DFT results

We ran DFT (LDA) on ordered Mg0.5Zn0.5Se0.25S0.75 (space group C2) (remark: doubtful: it includes the strain energy of another functional's geometry) and found that its heat of formation is -1.12 eV/atom. When a (001) slab of Sc5SeS5 (space group C2/m) (outermost layer Sc, subsurface S) is calculated with DFT (r2SCAN), the workfunction is 2.56 eV.